Simulation summary

| compound | space group | method | remark | directional harmonic mean hole mass ⟨1/m_h*⟩⁻¹ [m₀] |
|---|---|---|---|---|
| KFeO3 | R3 | LDA+U | doubtful | 2.208 |